DFT results

formula; space group; method; remark; lowest phonon frequency ω_min (imaginary shown as negative) [cm^-1]; high-frequency edge of the phonon DOS [cm^-1]; highest Γ-point LO phonon wavenumber [cm^-1]
MgAu2O4; I41/a; r²SCAN; has imaginary modes; -75; 675; 675
K3NaFe2O8; P-3m1; r2SCAN+U; has imaginary modes; -35; 964; 961